Calculated properties

Task: estimate the r2SCAN meta-GGA result for Mg2Cu2ZnSi in Cmcm.
Answer: unit-cell volume 348.2 Å³, number of formula units Z 4 and volume per atom 14.51 Å³

Q: What does HSE06+D3 give for C18H12P4 in P-1?
A: The unit cell volume is 448.8 Å³, the number of formula units Z is 1 and the volume per atom is 13.20 Å³.

Task: estimate the r²SCAN+SOC result for Cu2ZnGeS2Se2 in Fmm2.
Answer: unit cell volume (Z = 4) 642.6 Å³

Q: What does HSEsol give for intermetallic Mg$_{2}$PtRhCu$_{4}$ in I4/mmm?
A: The cell volume (16 atoms) is 211.5 Å³.

Task: estimate the MACE-MPA-0 (machine-learned potential) result for B2 K3 Nb2 O12 Ta1 in Amm2.
Answer: unit cell volume 546.6 Å³ and number of atoms in the cell 40

Task: estimate the GGA-PBEsol result for In in Cmce.
Answer: volume of the unit cell 226.6 Å³, number of atoms in the cell 8 and volume per atom 28.33 Å³

Q: What does MACE-MPA-0 (machine-learned potential) give for Pd9Ni2S in P4/mmm?
A: The unit cell volume is 175.1 Å³ and the number of formula units Z is 1.

Task: estimate the DFT-LDA result for NbRhPtPd in I-4m2.
Answer: unit cell volume (8 atoms) 117.7 Å³

Task: estimate the GGA-PBEsol result for yttrium tantalum niobium oxide (Y$_{2}$TaNbO$_{8}$) in P2.
Answer: cell volume V (12 atoms) 144.6 Å³

Q: What does GGA-PBEsol give for HfTi3Nb4 in P-4m2?
A: The volume of the conventional unit cell (8 atoms) is 140.6 Å³ and the volume per atom is 17.58 Å³.

Task: estimate the MACE-MPA-0 (machine-learned potential) result for HfGeO4 in Pmmm.
Answer: unit cell volume 136.3 Å³ and number of formula units Z 2

Task: estimate the PBE+U result for magnesium manganese ruthenium oxide (MgMnRu$_{3}$O$_{8}$) in P6$_{3}$mc.
Answer: volume of the conventional unit cell (Z = 2) 306.3 Å³ and volume per atom 11.78 Å³

Q: What does PET-OMat-S (machine-learned potential) give for intermetallic Y$_{2}$RuPtZn in Imm2?
A: The unit-cell volume (10 atoms) is 204.1 Å³.

Q: What does r²SCAN+rVV10 give for bismuth manganese telluride (Bi$_{4}$MnTe$_{7}$) in C2/m?
A: The unit cell volume is 805.0 Å³ and the number of formula units Z is 2.

Task: estimate the r2SCAN meta-GGA result for zirconium tin oxide (ZrSnO$_{4}$) in Cmmm.
Answer: cell volume V (12 atoms) 150.4 Å³

Q: What does r2SCAN meta-GGA give for ytterbium silver silicide (YbAg$_{2}$Si$_{2}$) in I4/mmm?
A: The cell volume V (10 atoms) is 184.4 Å³.

Task: estimate the r²SCAN+rVV10 result for intermetallic MgPdIn$_{3}$ in P2$_{1}$/c.
Answer: conventional cell volume (Z = 4) 415.2 Å³

Q: What does GGA-PBEsol give for titanium carbide (TiC$_{2}$) in P6/mmm?
A: The unit cell volume (3 atoms) is 23.06 Å³.

Task: estimate the PW91 result for silver sulfide (AgS) in C2/c.
Answer: volume of the conventional unit cell 164.9 Å³, number of atoms in the cell 8 and volume per atom 20.62 Å³

Q: What does GGA-PBEsol give for Ca2PtPdPb4 in Amm2?
A: The volume of the unit cell (16 atoms) is 393.7 Å³.

Task: estimate the r2SCAN meta-GGA result for Sr5AuZn4 in P4/mmm.
Answer: conventional cell volume (10 atoms) 289.2 Å³

Q: What does GGA-PBE give for SnSi7 in Pm?
A: The unit cell volume is 353.0 Å³ and the number of formula units Z is 2.

Task: estimate the SevenNet-l3i5 (machine-learned potential) result for intermetallic Ta$_{2}$Fe$_{3}$Ga in P6$_{3}$/mmc.
Answer: conventional cell volume 162.9 Å³ and number of formula units Z 2

Q: What does r²SCAN+rVV10 give for thallium chloride (TlCl$_{4}$) in C2/m?
A: The cell volume (Z = 4) is 644.6 Å³.

Q: What does PET-OMat-S (machine-learned potential) give for As2 In6 N1 P1 Sb2 in Cm?
A: The cell volume V (24 atoms) is 681.3 Å³ and the volume per atom is 28.39 Å³.

Q: What does r2SCAN meta-GGA give for CaMg4Au2 in P42/mnm?
A: The cell volume V (14 atoms) is 306.9 Å³.

Q: What does TM give for B2PSb in P-4m2?
A: The unit-cell volume is 57.34 Å³ and the number of atoms in the cell is 4.

Task: estimate the r2SCAN meta-GGA result for intermetallic RuCoAgAl in F$\bar{4}$3m.
Answer: unit-cell volume (Z = 4) 224.6 Å³

Q: What does GGA-PBEsol give for Ca3LaGe2 in Pmc21?
A: The unit cell volume (Z = 2) is 330.1 Å³.

Q: What does r²SCAN+rVV10 give for lithium platinum hydride (Li$_{2}$PtH$_{4}$) in P4/mmm?
A: The unit cell volume (7 atoms) is 63.91 Å³ and the volume per atom is 9.130 Å³.

Task: estimate the GGA-PBE result for barium germanide (BaGe) in Cmcm.
Answer: unit cell volume 271.6 Å³ and number of formula units Z 4

Q: What does GGA-PBE give for cadmium zinc sulfide (Cd$_{2}$Zn$_{3}$S$_{5}$) in R3m?
A: The volume of the conventional unit cell (hexagonal axes) is 673.7 Å³ and the number of formula units Z is 3.